DFT results

Formula	Space group	Theory	Result
huntite-type yttrium gallium borate	-	r²SCAN	dh 0.0 pC/N; maximum shear piezoelectric coefficient 16.8 pC/N; k²_max (thickness-shear mode) 11.9 %
Al5Mg3YSi3N12	P1, #1	r²SCAN	dh 1.3 pC/N; maximum shear piezoelectric coefficient 9.3 pC/N; k²_max (thickness-shear mode) 9.6 %
Na2TlAgF6	R3	r²SCAN	dh 8.0 pC/N; minimum principal piezoelectric strain coefficient for a field along the polar axis 0.4 pC/N; maximum shear piezoelectric coefficient 7.2 pC/N; k²_max (thickness-shear mode) 1.0 %
Mg2SeS	P-4m2	r²SCAN	dh 0.0 pC/N; maximum shear piezoelectric coefficient 9.1 pC/N; k²_max (thickness-shear mode) 4.0 %
CdNa2SiS4	I-4, #82	r²SCAN	dh 0.0 pC/N; maximum shear piezoelectric coefficient 125.4 pC/N; k²_max (thickness-shear mode) 22.3 %
InLiBr4	I-4, #82	r²SCAN+rVV10	dh 0.0 pC/N; maximum shear piezoelectric coefficient 27.1 pC/N; k²_max (thickness-shear mode) 5.1 %
Ga3Ba3SbSi2O14	P321, #150	r²SCAN	dh 0.0 pC/N; maximum shear piezoelectric coefficient 10.0 pC/N; k²_max (thickness-shear mode) 4.6 %
LiEr3SiS7	P63	r²SCAN+rVV10	dh 19.2 pC/N; minimum principal piezoelectric strain coefficient for a field along the polar axis -29.3 pC/N; maximum shear piezoelectric coefficient 83.0 pC/N; k²_max (thickness-shear mode) 31.9 %
lithium calcium germanate	I-42m, #121	r²SCAN	dh 0.0 pC/N; maximum shear piezoelectric coefficient 39.9 pC/N; k²_max (thickness-shear mode) 22.2 %
CuTb3GeO7	P63, #173	r²SCAN	dh 26.4 pC/N; minimum principal piezoelectric strain coefficient for a field along the polar axis -26.6 pC/N; maximum shear piezoelectric coefficient 82.0 pC/N; k²_max (thickness-shear mode) 30.7 %
K2NbO4H	Cc, #9	r²SCAN	dh 31.0 pC/N; maximum shear piezoelectric coefficient 68.6 pC/N; k²_max (thickness-shear mode) 22.7 %
InPS4	I-4, #82	r²SCAN+rVV10	dh 0.0 pC/N; maximum shear piezoelectric coefficient 21.5 pC/N; k²_max (thickness-shear mode) 2.7 %
Zn2NH2F3	C2, #5	r²SCAN+rVV10	dh 12.2 pC/N; minimum principal piezoelectric strain coefficient for a field along the polar axis -8.6 pC/N; maximum shear piezoelectric coefficient 29.5 pC/N; k²_max (thickness-shear mode) 16.4 %
Na3AsS3	P213	r²SCAN+rVV10	dh 0.0 pC/N; maximum shear piezoelectric coefficient 4.4 pC/N; k²_max (thickness-shear mode) 0.4 %
NaNO2	Imm2	r²SCAN	dh 1.9 pC/N; minimum principal piezoelectric strain coefficient for a field along the polar axis -0.8 pC/N; maximum shear piezoelectric coefficient 21.9 pC/N; k²_max (thickness-shear mode) 6.5 %